HSE06 gives Zn2P (zinc phosphide) (Fm-3m) a formation energy of 0.1 eV per atom.

r2SCAN predicts that Y2Co2Sn intermetallic (C2/c) has a formation energy of -0.4 eV per atom.

r2SCAN predicts that VW3Cr2B4 (vanadium tungsten chromium boride) (Amm2) has a formation energy of -0.5 eV per atom.

PBEsol gives CaAuBi intermetallic (P6_3mc) a formation energy of -0.7 eV per atom.

TM predicts that LiYRhBi intermetallic (F-43m) has a formation energy of -0.7 eV per atom.

r2SCAN gives Ti2MoSi (titanium molybdenum silicide) (Ama2) a formation energy of -0.5 eV per atom.

r²SCAN+rVV10 gives AlH5C6OCl2 (P-1) a formation energy of -0.6 eV per atom.

HSE06 predicts that HfZrPd2Cu2Al2 (P-4m2) (remark: doubtful: it includes the strain energy of another functional's geometry) has a formation energy of -0.7 eV per atom.

MACE-MPA-0 (machine-learned potential) predicts that θ-MnN (I4/mmm) has a formation energy of -0.3 eV per atom.

r2SCAN gives BaPtSi (barium platinum silicide) (P2_13) a formation energy of -1.1 eV per atom.

r²SCAN+rVV10 gives Ba2PtGa intermetallic (R3m) a formation energy of -0.7 eV per atom.

r²SCAN+rVV10 gives Cs2BeSnTe4 (cesium beryllium tin telluride) (Fddd) a formation energy of -0.7 eV per atom.